* TlIn2H3F6 [#12]: DFT (LDA) unit-cell volume 424.2 Å³, number of atoms in the cell 24, volume per atom 17.68 Å³
* Si2CGe [#42]: DFT (PBEsol) unit cell volume 260.1 Å³, number of formula units Z 4, volume per atom 16.26 Å³
* Hf2GeO6 [#13]: DFT (r2SCAN) conventional cell volume (36 atoms) 382.3 Å³
* CuSi2P3 [#8]: PET-MAD-S 1.6 (machine-learned potential) unit cell volume 213.7 Å³, number of formula units Z 2
* ScInS3 [I41/amd]: r2SCAN+rVV10 unit-cell volume 1846 Å³, number of atoms in the cell 80, volume per atom 23.08 Å³
* orthorhombic KCN [#59]: PBE0 unit cell volume (Z = 2) 138.7 Å³
* In2Al2AsSb3 [P3m1]: DFT (LDA) unit-cell volume 235.4 Å³, number of formula units Z 1
* FeHf5Te3 [Pnma]: DFT (r2SCAN) unit cell volume (36 atoms) 887.4 Å³, volume per atom 24.65 Å³
* TaNbO5 [#6]: DFT (PBE) unit cell volume (Z = 1) 98.02 Å³, volume per atom 14.00 Å³
* delta3-MoN: DFT (PBEsol) unit cell volume 157.4 Å³, number of formula units Z 8
* Fr2K3Cl5 [#12]: hybrid DFT (HSE06) cell volume V (Z = 2) 763.3 Å³
* Pt5AgZn4 [#123]: DFT (r2SCAN) volume of the unit cell (Z = 1) 145.5 Å³
* tetragonal GeS2 [#122]: r2SCAN+rVV10 conventional cell volume (12 atoms) 279.2 Å³
* Sc4PdPt2Ga [#166]: DFT (r2SCAN) conventional cell volume (hexagonal axes, Z = 3) 431.9 Å³, volume per atom 18.00 Å³
* SrMg2AuSi [#107]: DFT (r2SCAN) unit cell volume 229.5 Å³, number of atoms in the cell 10, volume per atom 22.95 Å³
* TiCoSi [#62]: DFT (PBE) cell volume 156.3 Å³, number of formula units Z 4